{"formula": "BCu2Se4Tl", "sg": "I-4, No. 82", "xc": "PBEsol", "transverse speed of sound in a polycrystal [km/s]": 2.034, "elastic Debye temperature [K]": 247.6}
{"formula": "SrSnSe2", "sg": "P4/mmm", "xc": "r²SCAN", "transverse speed of sound in a polycrystal [km/s]": 2.286, "elastic Debye temperature [K]": 245.9}